First-principles data

Sn3GeO8 (Immm) was studied in rigid-ion Morse (force field), where its unit-cell volume equals 271.4 Å³ and its number of formula units Z equals 2. Zn3Al (No. 44) was studied in SOGGA (remark: doubtful: it relaxed to a cell whose proportions differ from the given one's by over 8%), where its unit-cell volume equals 117.7 Å³ and its number of atoms in the cell equals 8. Within GAM, RbNaIn2Si2 (P4mm) is found to have a unit-cell volume of 174.4 Å³ and a number of atoms in the cell of 6. Within PET-OMat-S (machine-learned potential), ZnHgS2 (No. 115) is found to have a unit-cell volume (4 atoms) of 93.41 Å³. Au4GaAl (No. 123) was studied in r2SCAN meta-GGA, where its unit-cell volume equals 100.6 Å³ and its number of formula units Z equals 1. Within r2SCAN meta-GGA, MoCr4Ga (No. 216) is found to have a unit-cell volume (Z = 4) of 302.9 Å³. Within MACE-MPA-0 (machine-learned potential), Ag2CuAu9 (C2/m) is found to have a unit-cell volume (24 atoms) of 422.9 Å³. Within HSE06 hybrid DFT, LiBaPb2MgF9 (No. 8) is found to have a unit-cell volume (Z = 2) of 390.0 Å³ and a volume per atom of 13.93 Å³. Within HSE06 hybrid DFT, Ruddlesden-Popper Sr3Fe2O6 (I4/mmm) (remark: not the ground state) is found to have a unit-cell volume of 305.8 Å³ and a number of atoms in the cell of 22. Ga3PSb2 (I-4m2) was studied in PET-MAD-S 1.6 (machine-learned potential), where its unit-cell volume equals 309.7 Å³ and its number of atoms in the cell equals 12. Within GGA-PBE, LaBiCu2S4 (No. 4) is found to have a unit-cell volume of 336.8 Å³, a number of atoms in the cell of 16 and a volume per atom of 21.05 Å³. Within PET-MAD-S 1.6 (machine-learned potential), CsSnFBr2 (P21/m) is found to have a unit-cell volume of 316.8 Å³ and a number of formula units Z of 2.